With r²SCAN, we obtain for Sc5Pt2 (C2/c) a unit cell volume of 611.0 Å³ and a number of formula units Z of 4.